Computed values

When ZrPdAu2 (space group Pmmn) is calculated with DFT-r2SCAN (remark: metallic, and in good metals electrons carry most of the heat), the bulk over shear modulus is 3.35, the longitudinal sound speed is 4.05 km/s, the transverse sound speed is 1.87 km/s, the mean sound speed is 2.11 km/s, the Debye temperature is 242 K and the minimum lattice thermal conductivity is 0.64 W/(m K). We ran r2SCAN with HSE06 band edges on F_Se in pyrite-type MgSe2 (in the growth regime where the defect forms most readily) (remark: further charges may be stable) and found that its formation energy with Fermi level at valence band top (charge 0) is 1.93 eV and its formation energy with Fermi level at valence band top (charge -1) is 2.88 eV. When C14H18Br2N2Pd (space group P-1) is calculated with r2SCAN+rVV10, the electrons per atom (filled shells, N 2p) is 3.6, the band centre from the valence band top (filled shells, N 2p) is -5.39 eV, the electrons per atom (filled shells, H 1s) is 0.7, the band centre from the valence band top (filled shells, H 1s) is -5.31 eV, the electrons per atom (filled shells, Pd 4d) is 8.8 and the band centre from the valence band top (filled shells, Pd 4d) is -1.50 eV. When La5Mo2O12 (space group P1) is calculated with r2SCAN+U, the net moment is 0.00 μB/atom. When Pb vacancy in Pb2ZrTiO6 (space group R3m) (site 3a at 0 0 0) is calculated with DD-RSH-CAM, the transition level above valence band (+2/+1) is 0.49 eV, the transition level below conduction band (+2/+1) is 3.87 eV, the transition level above valence band (+1/-2) is 0.84 eV and the transition level below conduction band (+1/-2) is 3.52 eV. We ran r2SCAN+U on Ca2AlMoO5 (space group Cc) and found that its electron density of states mass is 0.51 m_e, its effective density of conduction states at 300 K is 9.1e+18 per cm³, its distance to the next conduction band of its spin is 1.11 eV, its hole mass is 5.3 m_e, its hole density of states mass is 7.6 m_e and its effective density of valence states at 300 K is 5.2e+20 per cm³. We ran DFT-r2SCAN on ordered CdBeS1.5Se0.5 (space group R3m) and found that its lowest optical phonon at the zone centre (negative if imaginary) is 31.94 cm⁻¹, its mean electronic relative permittivity is 5.454, its long-wavelength refractive index (mean over directions) is 2.335 and its birefringence (extraordinary less ordinary index) is 0.088. When AgBi2TaO6 (space group P21/c) is calculated with DFT-HSE06, the calculated band gap is 3.22 eV. When ZnS (space group P3m1) (absolute temperature 300 K) is calculated with DFT-r2SCAN, the lattice thermal conductivity is 26 W/(m K), the isotopically pure lattice thermal conductivity is 28 W/(m K), the lattice thermal conductivity in 100 nm grains is 8.8 W/(m K), the lattice thermal diffusivity is 13 mm²/s, the isochoric heat capacity is 1.91 MJ/(m³ K) and the heat capacity weighted anharmonic linewidth percent of frequency is 1.8. As measured, ZnS (F-43m) has a thermal conductivity of 27 W/(m K) (m-ZnS grade). When the (010) surface of Sr2TmTaO6 (space group P21/c) (ending in O over O and SrO) is calculated with DFT-r2SCAN (remark: 4f levels left out), the filled surface states above valence top is 0.71 eV and the tensile surface stress averaged over directions is 1.0 N/m. We ran r2SCAN+rVV10 on CaBi2O4 (space group C2/m) (absolute temperature 600 K) and found that its lattice thermal conductivity within one 100 nm grain (a) is 1.1 W/(m K), its lattice thermal conductivity within one 100 nm grain (b) is 3.0 W/(m K) and its lattice thermal conductivity within one 100 nm grain (c) is 1.5 W/(m K). When Sr2ZnO3 (space group C2/c) (absolute temperature 300 K) is calculated with DFT-r2SCAN, the frequency below which heat is carried (50%) is 50 cm-1 and the frequency below which heat is carried (90%) is 159 cm-1. When a NaLa2IrO6(010) slab (space group P21/c) (O termination above O and La, from the bulk band edges) is calculated with DFT-r2SCAN, the surface ionization energy is 4.76 eV. When ordered In0.5Ga2.5PBi2 (space group P3m1) is calculated with MACE-MPA-0 (machine-learned potential), the bulk modulus is 45 GPa. When Ga2Si2O7 (space group C2/m) is calculated with DFT-r2SCAN, the electronic permittivity is 3.22, the ionic permittivity is 9.17, the refractive index is 1.79, the birefringence is 0.069, the reflectance below the gap is 0.081 and the electronic polarisability is 11.6 Å³ per formula unit. When Ag2Te3 (space group R-3m) is calculated with r2SCAN+rVV10, the net moment is 0.00 μB/atom. We ran r2SCAN+U on Ba3Fe2NbO9 (space group P-3m1) and found that its mean on site force constant (Ba) is 126 N/m, its mean on site force constant (Fe) is 197 N/m, its mean on site force constant (Nb) is 372 N/m and its mean on site force constant (O) is 132 N/m. When GaSnMoO6 (space group P42nm) (at 600 K) is calculated with r2SCAN+U, the lattice thermal conductivity (a) is 6.5 W/(m K), the lattice thermal conductivity (b) is 6.5 W/(m K) and the lattice thermal conductivity (c) is 7.5 W/(m K). When V5O12 (space group C2) is calculated with r2SCAN+U and HSE06, the elastic constant (C46) is 3.3 GPa. We ran PET-MAD-S 1.6 (machine-learned potential) on Mo6AlPt (space group P-4m2) ((2,2) superlattice) and found that its shear modulus (Hill average) is 114.8 GPa, its Young's modulus (Hill average) is 291.4 GPa, its Poisson's ratio (Hill average) is 0.269, its longitudinal speed of sound in a polycrystal is 5.799 km/s, its transverse speed of sound in a polycrystal is 3.262 km/s and its elastic Debye temperature is 434.8 K. We ran r2SCAN+rVV10 on K3LaCe2Se6 (space group C2/m) and found that its energy above hull is 0.0 meV/atom, its cohesive energy is 4.71 eV/atom and its density is 4.46 g/cm³. When Zr2Pd9In (space group P4/mmm) is calculated with DFT-r2SCAN, the elastic constant (C11) is 256 GPa, the elastic constant (C12) is 136 GPa, the elastic constant (C13) is 136 GPa, the elastic constant (C33) is 249 GPa, the elastic constant (C44) is 93.1 GPa and the elastic constant (C66) is 95.8 GPa. When V2S (space group P4/nmm) is calculated with r2SCAN+rVV10, the unscreened plasma energy of free electrons is 2.32 eV, the least unscreened plasma energy over polarisations is 1.33 eV, the lowest plasmon is 22.46 eV, the sunlight absorbed by an opaque piece is 43 %, the daylight through a 10 nm film is 25 % and the width of hyperbolic range is 0.00 eV. When Sr2NI (space group R-3m) (absolute temperature 300 K) is calculated with r2SCAN+rVV10, the cubic forces at classical thermal displacements percent of harmonic is 17, the four phonon percent of heat carrying phonons scattering is 8 and the tunnelling percent of conductivity is 4.